r2SCAN run on dititanium carbide in P42/mnm, No. 136 finished: magnetic moment per formula unit = 0.00 μB
MS0 run on TiTaO4 in P21/c, No. 14 (remark: other calculations of this phase find no net moment) finished: magnetic moment per formula unit = 1.00 μB
r2SCAN run on CsBSe3 in P21/c finished: magnetic moment per formula unit = 0.00 μB
revPBE run on CaCuP2O7 in P21/c, No. 14 (remark: in its own antiferromagnetic order) finished: magnetic moment per formula unit = 0.00 μB